Calculated properties

CaAl₂SiO₆ (P2₁/c, monoclinic)
functional: r2SCAN meta-GGA
ΔE(VB1–VB2): 0.10 eV

Rb₂ZnBr₄ (P2₁/c, monoclinic)
functional: r²SCAN+rVV10
ΔE(VB1–VB2): 0.00 eV

Li2GeSiSe4 (Pmn21)
functional: r2SCAN meta-GGA
ΔE(VB1–VB2): 0.00 eV

C₁₁H₁₈O₄ (P2₁, monoclinic)
functional: r²SCAN+rVV10
ΔE(VB1–VB2): 0.00 eV